Simulation summary

SrAu₂F₈ (I4/m) by r²SCAN → unit cell volume 372.7 Å³, number of atoms in the cell 22, volume per atom 16.94 Å³
TaW₃Ir₂ (Cmmm) by optPBE-vdW → unit cell volume 192.8 Å³, number of formula units Z 2, volume per atom 16.07 Å³
YInP2O8 (I-4m2) by PET-OMAD-S (machine-learned potential) → unit cell volume 276.4 Å³, number of atoms in the cell 24
GeZr2O6 (Cm) by PBEsol → volume of the conventional unit cell (Z = 2) 224.1 Å³, volume per atom 12.45 Å³
K₂ZrMoO₆ (P4/mmm) by PBE → conventional cell volume 136.0 Å³, number of formula units Z 1
Bi₂TeO₆ (R-3) by MACE-MPA-0 (machine-learned potential) → conventional cell volume (hexagonal axes) 443.6 Å³, number of atoms in the cell 27, volume per atom 16.43 Å³
HfPt₂S₆ (R-3) by rVV10 → unit-cell volume (hexagonal axes) 562.0 Å³, number of formula units Z 3
MgMn3Fe3P4 (P-6m2) by r²SCAN → volume of the unit cell 139.9 Å³, number of formula units Z 1
FrKI₂ (R-3m) by r²SCAN → unit cell volume (hexagonal axes, Z = 3) 635.2 Å³
Pb2Hg2SeTe3 (R-3m) by MACE-MPA-0 (machine-learned potential) → unit cell volume (hexagonal axes, 24 atoms) 742.6 Å³
HfTa₂P (Cmcm) by r²SCAN → unit cell volume (Z = 4) 275.0 Å³
C₇H₇IO₄ (P-1) by HSE06+D3 → unit-cell volume (Z = 2) 441.3 Å³